DFT results

When FeRu6Ga5 (Cmmm) is calculated with DFT-r2SCAN, the resistivity times mean free path along worst axis is 14.7 ×10⁻¹⁶ Ω m². When Pd8P2S (C2/m, no. 12) is calculated with DFT-r2SCAN, the resistivity times mean free path along worst axis is 23.3 ×10⁻¹⁶ Ω m².